Simulation summary

formula & space group & theory & remark & result \\
\hline
Na$_3$LiCe$_2$S$_6$ & No. 12 & r2SCAN meta-GGA & - & hull distance 8 meV/atom; energy of cohesion 4.33 eV per atom; density 3.33 g/cc \\
PbSnWO6 & P-31c & r2SCAN meta-GGA & - & hull distance 108 meV/atom; energy of cohesion 5.36 eV per atom; density 7.68 g/cc; formation energy per atom including spin-orbit coupling -1.856 eV per atom \\
C$_5$H$_{14}$AsNO$_4$ & No. 4 & r2SCAN+rVV10 & - & hull distance 100 meV/atom; energy of cohesion 4.13 eV per atom; density 1.81 g/cc \\
NaTl$_2$CdCl$_5$ & No. 36 & r2SCAN+rVV10 & - & hull distance 48 meV/atom; energy of cohesion 2.99 eV per atom; density 4.93 g/cc; formation energy per atom including spin-orbit coupling -1.425 eV per atom \\
K2GeS6O21 & P-3 & r2SCAN meta-GGA & - & hull distance 0.0 meV/atom; energy of cohesion 4.27 eV per atom; density 2.59 g/cc \\
MnP$_4$O$_{12}$ & No. 14 & r2SCAN+U & - & hull distance 41 meV/atom; density 3.02 g/cc \\
spinel Ho$_2$MgSe$_4$ & - & r2SCAN+rVV10 & 4f levels left out & hull distance 6 meV/atom; density 5.81 g/cc \\
MgAlCrS$_4$ & No. 74 & r2SCAN meta-GGA & - & hull distance 35 meV/atom; energy of cohesion 4.23 eV per atom; density 2.96 g/cc \\
NaIrAsO6 & P-31c & r2SCAN meta-GGA & - & hull distance 56 meV/atom; energy of cohesion 4.30 eV per atom; density 5.81 g/cc; formation energy per atom including spin-orbit coupling -1.180 eV per atom \\
C$_3$H$_5$N$_5$O$_2$ & No. 15 & r2SCAN+rVV10 & - & hull distance 235 meV/atom; energy of cohesion 4.57 eV per atom; density 1.73 g/cc \\
WMn$_2$P$_{12}$ & No. 15 & r2SCAN meta-GGA & - & hull distance 5 meV/atom; energy of cohesion 3.99 eV per atom; density 5.10 g/cc; formation energy per atom including spin-orbit coupling -0.319 eV per atom \\
C10H14AuF3N5O2P & P-1 & r2SCAN+rVV10 & - & hull distance 289 meV/atom; energy of cohesion 4.57 eV per atom; density 2.34 g/cc; formation energy per atom including spin-orbit coupling -0.420 eV per atom \\
CaAg2SiS4 & I222 & r2SCAN meta-GGA & - & hull distance 32 meV/atom; energy of cohesion 3.99 eV per atom; density 4.03 g/cc \\
Na$_2$CeTeO$_6$ & No. 148 & r2SCAN meta-GGA & - & hull distance 21 meV/atom; energy of cohesion 4.73 eV per atom; density 5.16 g/cc; formation energy per atom including spin-orbit coupling -2.180 eV per atom \\
P$_2$Se & No. 12 & r2SCAN+rVV10 & - & hull distance 91 meV/atom; energy of cohesion 3.23 eV per atom; density 3.05 g/cc \\
SrN & C2/m & r2SCAN meta-GGA & - & hull distance 0.0 meV/atom; energy of cohesion 3.97 eV per atom; density 3.95 g/cc \\